Calculated properties

A free-standing 2D crystal of WMoSe2Te2 (Pmn21) (3 layers thick) was studied in PET-MAD-S 1.6+D3(BJ) (machine-learned potential), where its cleavage energy equals 0.48 J/m^2. Cs2KScCl6 (R3) was studied in r2SCAN+rVV10, where its density equals 2.74 g/cc, its formation energy with respect to competing phases equals 62 meV per atom and its cohesive energy per atom equals 3.88 eV/atom. TiAgAl2 (P-6m2) was studied in PET-MAD-S 1.6 (machine-learned potential), where its lowest Γ-point phonon frequency excluding acoustic modes (imaginary reported as negative) equals 82.18 cm-1. Ba2AsBr (R-3m) was studied in r2SCAN+rVV10, averaged at 300 K, where its average effective mass of holes equals 3.11 m0. Within r2SCAN, a (0001) slab of CsAu2Sn2 (P-3m1) (alternative termination) is found to have a surface formation energy of 0.47 J/m^2. Within r2SCAN, Pd4Tl (I4/m) is found to have a calculated energy band gap of 0.00 eV. Within HSE06, RbSrBi (P4/nmm) is found to have a calculated energy band gap of 1.26 eV. Within r2SCAN, Cu5Ni2O8 (Immm) is found to have a density of 5.28 g/cc, a formation energy with respect to competing phases of 102 meV per atom, a cohesive energy per atom of 4.20 eV/atom and a DOS(E_F) of 0.27 per eV per atom.